Calculated properties

Compound & Symmetry & Case & Functional & Remark & Result \\
\hline
CaLa$_2$P & R$\bar{3}$m, rhombohedral & - & r2SCAN+rVV10 & - & calcium 3d density of states at the Fermi energy per eV per calcium atom 0.40; lanthanum 5d density of states at the Fermi energy per eV per lanthanum atom 0.38; lanthanum 4f density of states at the Fermi energy per eV per lanthanum atom 0.036; phosphorus 3p density of states at the Fermi energy per eV per phosphorus atom 0.043 \\
RbLiHfF$_6$ & P$\bar{3}$1c, trigonal & - & DFT-r2SCAN & - & stiffness coefficient c$_{11}$ 49.9 GPa; stiffness coefficient c$_{12}$ 22.4 GPa; stiffness coefficient c$_{13}$ 17.2 GPa; stiffness coefficient c$_{33}$ 36.1 GPa; stiffness coefficient c$_{44}$ 13.5 GPa; stiffness coefficient c$_{15}$ 6.3 GPa \\
Sr$_2$FeN$_2$ & C2/m, monoclinic & - & r2SCAN+SOC & - & anisotropy constant K 0.31 MJ/m³; E$_{MAE}$ 0.18 meV per magnetic atom \\
Sc$_4$HfP$_5$ & Immm, orthorhombic & - & DFT-r2SCAN & - & mean atomic volume 19 Å³/atom \\
In$_3$S$_4$ & P$\bar{4}$3m, cubic & - & PET-OMat-S (machine-learned potential) & - & lowest zone-center optical phonon frequency (negative if imaginary) 61.25 cm^-1 \\
LaAgTeSe & P2$_1$/c, monoclinic & - & r2SCAN and r2SCAN+rVV10 & - & high-frequency relative permittivity 10.4; lattice contribution to the static dielectric constant 11.4; refractive index (RI) 3.23; birefringence 0.223; reflectivity below the band gap 0.277; electronic polarizability volume 19.2 Å³ per formula unit \\
Ca$_3$ZnCoO$_6$ & C2/c, monoclinic & - & r2SCAN+U & - & mean local plus induced spin moment per Co atom 1 μ_B \\
NaBiO$_2$ & C2/c, monoclinic & - & r2SCAN shifted to the HSE06 gap & - & computed absorption threshold measured from the band-gap energy 0.70 eV; E$_{onset}$ (direct absorption, α = 10/μm) 3.62 eV; linear absorption coefficient (direct transitions, 589 nm) 0.075 per μm; theoretical maximum power conversion efficiency of a 0.5 μm thick solar cell from direct absorption 9.6 % \\
IrRh$_2$Al$_8$ & P1, triclinic & neutral Rh$_\text{Al}$ (site 8 of 8), simulation box of 33 atoms & DFT-HSE06 & - & density of states within about 0.4 eV of the Fermi energy 0.277 states/eV per atom \\
monoclinic PuK2RbBr6 & P21/c & - & r2SCAN+U & - & E$_{hull}$ 25 meV atom⁻¹; volumetric mass density 3.82 g cm⁻³ \\
Ti$_4$In$_2$C & Pnnm, orthorhombic & - & DFT-r2SCAN & - & ΔH$_f$ -0.4 eV/atom \\
As$_2$S$_3$ & C2/m, monoclinic & - & r2SCAN+SOC & The undoped crystal's own electrons and holes change the coefficient by 10 μV/K or more up to 10¹⁹ per cm³ at 900 K, and the second set's often at heavier doping and lower temperature too. Those values hang on the gap, and on giving electrons and holes the same relaxation time. r2SCAN usually makes a gap too narrow & intrinsic thermopower at 600 K with a scattering rate proportional to the density of states -593 uV/K; intrinsic thermopower at 900 K with a scattering rate proportional to the density of states -504 uV/K \\
BaCa$_3$Ti$_4$O$_{12}$ & I4mm, tetragonal & - & r2SCANh & - & high-frequency relative permittivity 4.57; lowest zone-centre optical mode frequency -66 cm^-1; highest phonon frequency at Γ with the non-analytical term correction 843 cm^-1 \\
Ti$_4$CuN$_2$ & Cmcm, orthorhombic & - & DFT-r2SCAN & - & mean atomic volume 12 Å³/atom \\
MnFePtGa & Imm2 & - & DFT-r2SCAN & - & Fermi-level density of states g(E$_F$) in the presence of SOC 0.36 per eV per atom \\
wurtzite-derived Mg2SbN3 & Cmc21 & C on N's site, site 4a at 0 0.35 0.88 & r2SCAN with HSE06 band edges & further charges may be stable & ZPL energy for hole capture by the -1 charge state 1.45 eV; reorganization energy for hole capture by the q = -1 defect 0.46 eV; average phonon energy for hole capture in charge state -1 53 meV; HR factor S, lower limit (h⁺ capture, charge state -1) 8.6; classical barrier ΔE$_b$ for non-radiative hole capture in the -1 charge state 0.53 eV; vertical emission energy for radiative hole capture by the -1 state 0.99 eV \\